[r2SCAN+rVV10] K2LiLaBi2 (P-4m2, tetragonal): unit cell volume (6 atoms) = 227.3 Å³
[PBEsol] Pt3Au2 (P-3m1, trigonal): cell volume = 78.94 Å³, number of atoms in the cell = 5
[PBEsol] NiSn2 (Fm-3m): unit cell volume (12 atoms) = 238.6 Å³
[mBEEF] LaRhAl4Si2 (P4/mmm, tetragonal): unit cell volume (Z = 1) = 142.4 Å³
[SevenNet-0 (machine-learned potential)] Y2C3N6 (C2/m, monoclinic): unit cell volume (Z = 2) = 287.9 Å³
[r2SCAN] Zr3ZnAl3 (C2/m): volume of the conventional unit cell = 526.7 Å³, number of atoms in the cell = 28
[r2SCAN+rVV10] ZrSn6F16 (C2/c, monoclinic): volume of the unit cell (92 atoms) = 1538 Å³
[r2SCAN+rVV10] ZrTaV2Se6 (P-1, triclinic): conventional cell volume (Z = 4) = 832.0 Å³